First-principles data

1. Y2Ni2Ir2P3 in I-4m2: r2SCAN meta-GGA Drude plasma energy ħΩ_p 2.76 eV, Fermi-surface rms average of vF 3.22 ×10⁵ m/s, figure of merit ρ0λ 24.3 ×10⁻¹⁶ Ω m², minimum plasma frequency 1.47 eV, ωp,max 3.21 eV, ρ0λ along the best axis 19.2 ×10⁻¹⁶ Ω m²
2. ZnIrLa2 in #11: r2SCAN meta-GGA Drude plasma energy ħΩ_p 3.58 eV, Fermi-surface rms average of vF 3.88 ×10⁵ m/s, figure of merit ρ0λ 16.0 ×10⁻¹⁶ Ω m², minimum plasma frequency 3.11 eV, ωp,max 4.03 eV, ρ0λ along the best axis 13.0 ×10⁻¹⁶ Ω m²
3. PdMgY in #189: r2SCAN meta-GGA Drude plasma energy ħΩ_p 3.31 eV, Fermi-surface rms average of vF 3.21 ×10⁵ m/s, figure of merit ρ0λ 16.9 ×10⁻¹⁶ Ω m², minimum plasma frequency 2.72 eV, ωp,max 4.24 eV, ρ0λ along the best axis 10.1 ×10⁻¹⁶ Ω m²
4. NaPb2RhO6 in R3: r2SCAN meta-GGA Drude plasma energy ħΩ_p 1.23 eV, Fermi-surface rms average of vF 1.72 ×10⁵ m/s, figure of merit ρ0λ 78.5 ×10⁻¹⁶ Ω m², minimum plasma frequency 1.22 eV, ωp,max 1.27 eV, ρ0λ along the best axis 75.5 ×10⁻¹⁶ Ω m²
5. Au2PdBa2 in #12: r2SCAN meta-GGA Drude plasma energy ħΩ_p 2.85 eV, Fermi-surface rms average of vF 4.44 ×10⁵ m/s, figure of merit ρ0λ 29.3 ×10⁻¹⁶ Ω m², minimum plasma frequency 2.38 eV, ωp,max 3.51 eV, ρ0λ along the best axis 19.9 ×10⁻¹⁶ Ω m²
6. Zn2IrSr in #160: r2SCAN meta-GGA Drude plasma energy ħΩ_p 4.11 eV, Fermi-surface rms average of vF 5.44 ×10⁵ m/s, figure of merit ρ0λ 18.3 ×10⁻¹⁶ Ω m², minimum plasma frequency 2.64 eV, ωp,max 4.67 eV, ρ0λ along the best axis 15.0 ×10⁻¹⁶ Ω m²
7. Pt7Ni5 in #12: r2SCAN meta-GGA Drude plasma energy ħΩ_p 4.61 eV, Fermi-surface rms average of vF 3.55 ×10⁵ m/s, figure of merit ρ0λ 10.2 ×10⁻¹⁶ Ω m², minimum plasma frequency 4.09 eV, ωp,max 5.02 eV, ρ0λ along the best axis 9.53 ×10⁻¹⁶ Ω m²
8. ScLa2S3 in #164: r2SCAN meta-GGA Drude plasma energy ħΩ_p 5.07 eV, Fermi-surface rms average of vF 6.43 ×10⁵ m/s, figure of merit ρ0λ 13.2 ×10⁻¹⁶ Ω m², minimum plasma frequency 4.77 eV, ωp,max 5.62 eV, ρ0λ along the best axis 11.3 ×10⁻¹⁶ Ω m²
9. Zr5MgSb3 in #193: r2SCAN meta-GGA Drude plasma energy ħΩ_p 2.65 eV, Fermi-surface rms average of vF 3.42 ×10⁵ m/s, figure of merit ρ0λ 25.7 ×10⁻¹⁶ Ω m², minimum plasma frequency 2.42 eV, ωp,max 3.05 eV, ρ0λ along the best axis 20.5 ×10⁻¹⁶ Ω m²
10. GaMn6ZrGe5 in #187: r2SCAN meta-GGA Drude plasma energy ħΩ_p 1.99 eV, Fermi-surface rms average of vF 3.01 ×10⁵ m/s, figure of merit ρ0λ 38.7 ×10⁻¹⁶ Ω m², minimum plasma frequency 1.50 eV, ωp,max 2.19 eV, ρ0λ along the best axis 32.5 ×10⁻¹⁶ Ω m²
11. Hf4C2PS in P-6m2: r2SCAN meta-GGA Drude plasma energy ħΩ_p 3.97 eV, Fermi-surface rms average of vF 5.25 ×10⁵ m/s, figure of merit ρ0λ 17.4 ×10⁻¹⁶ Ω m², minimum plasma frequency 2.39 eV, ωp,max 4.55 eV, ρ0λ along the best axis 13.7 ×10⁻¹⁶ Ω m²
12. AuGe3Te4 in Amm2: r²SCAN+rVV10 Drude plasma energy ħΩ_p 4.85 eV, Fermi-surface rms average of vF 8.40 ×10⁵ m/s, figure of merit ρ0λ 18.3 ×10⁻¹⁶ Ω m², minimum plasma frequency 4.48 eV, ωp,max 5.46 eV, ρ0λ along the best axis 15.3 ×10⁻¹⁶ Ω m²
13. AuCaSb in #186: r2SCAN meta-GGA Drude plasma energy ħΩ_p 1.14 eV, Fermi-surface rms average of vF 7.41 ×10⁵ m/s, figure of merit ρ0λ 302 ×10⁻¹⁶ Ω m², minimum plasma frequency 0.44 eV, ωp,max 1.36 eV, ρ0λ along the best axis 218 ×10⁻¹⁶ Ω m²
14. In3ZnSr2 in #8: r2SCAN meta-GGA Drude plasma energy ħΩ_p 3.26 eV, Fermi-surface rms average of vF 6.02 ×10⁵ m/s, figure of merit ρ0λ 28.9 ×10⁻¹⁶ Ω m², minimum plasma frequency 2.87 eV, ωp,max 3.69 eV, ρ0λ along the best axis 23.5 ×10⁻¹⁶ Ω m²
15. IrLa5Ge2 in #55: r2SCAN meta-GGA Drude plasma energy ħΩ_p 1.73 eV, Fermi-surface rms average of vF 2.14 ×10⁵ m/s, figure of merit ρ0λ 38.6 ×10⁻¹⁶ Ω m², minimum plasma frequency 1.13 eV, ωp,max 2.44 eV, ρ0λ along the best axis 21.1 ×10⁻¹⁶ Ω m²
16. PtMoTi3 in #63: r2SCAN meta-GGA Drude plasma energy ħΩ_p 3.26 eV, Fermi-surface rms average of vF 3.24 ×10⁵ m/s, figure of merit ρ0λ 15.9 ×10⁻¹⁶ Ω m², minimum plasma frequency 1.74 eV, ωp,max 3.83 eV, ρ0λ along the best axis 11.6 ×10⁻¹⁶ Ω m²
17. AlZnPd2 in #225: r2SCAN meta-GGA Drude plasma energy ħΩ_p 8.30 eV, Fermi-surface rms average of vF 10.4 ×10⁵ m/s, figure of merit ρ0λ 7.55 ×10⁻¹⁶ Ω m²
18. AuNb2C in #160: r2SCAN meta-GGA Drude plasma energy ħΩ_p 4.86 eV, Fermi-surface rms average of vF 4.42 ×10⁵ m/s, figure of merit ρ0λ 9.79 ×10⁻¹⁶ Ω m², minimum plasma frequency 4.47 eV, ωp,max 5.04 eV, ρ0λ along the best axis 9.00 ×10⁻¹⁶ Ω m²
19. Pd3NiTi2ZrAs4 in #6: r2SCAN meta-GGA Drude plasma energy ħΩ_p 0.78 eV, Fermi-surface rms average of vF 1.60 ×10⁵ m/s, figure of merit ρ0λ 141 ×10⁻¹⁶ Ω m², minimum plasma frequency 0.51 eV, ωp,max 0.99 eV, ρ0λ along the best axis 86.7 ×10⁻¹⁶ Ω m²
20. RhYbB4 in #55: r2SCAN meta-GGA Drude plasma energy ħΩ_p 1.98 eV, Fermi-surface rms average of vF 1.90 ×10⁵ m/s, figure of merit ρ0λ 25.5 ×10⁻¹⁶ Ω m², minimum plasma frequency 1.77 eV, ωp,max 2.18 eV, ρ0λ along the best axis 21.1 ×10⁻¹⁶ Ω m²
21. Mg8IrGe2 in C2/m: r2SCAN meta-GGA Drude plasma energy ħΩ_p 3.06 eV, Fermi-surface rms average of vF 5.84 ×10⁵ m/s, figure of merit ρ0λ 32.8 ×10⁻¹⁶ Ω m², minimum plasma frequency 2.04 eV, ωp,max 3.57 eV, ρ0λ along the best axis 25.5 ×10⁻¹⁶ Ω m²
22. Al2Ba in #191: r2SCAN meta-GGA Drude plasma energy ħΩ_p 2.72 eV, Fermi-surface rms average of vF 3.86 ×10⁵ m/s, figure of merit ρ0λ 29.0 ×10⁻¹⁶ Ω m², minimum plasma frequency 1.54 eV, ωp,max 3.14 eV, ρ0λ along the best axis 22.1 ×10⁻¹⁶ Ω m²
23. NbTaO4 in #13: r2SCAN meta-GGA Drude plasma energy ħΩ_p 1.15 eV, Fermi-surface rms average of vF 2.27 ×10⁵ m/s, figure of merit ρ0λ 88.5 ×10⁻¹⁶ Ω m², minimum plasma frequency 0.91 eV, ωp,max 1.49 eV, ρ0λ along the best axis 52.5 ×10⁻¹⁶ Ω m²
24. Ag6GeF12 in #148: r2SCAN meta-GGA Drude plasma energy ħΩ_p 0.58 eV, Fermi-surface rms average of vF 0.68 ×10⁵ m/s, figure of merit ρ0λ 105 ×10⁻¹⁶ Ω m², minimum plasma frequency 0.31 eV, ωp,max 0.68 eV, ρ0λ along the best axis 78.1 ×10⁻¹⁶ Ω m²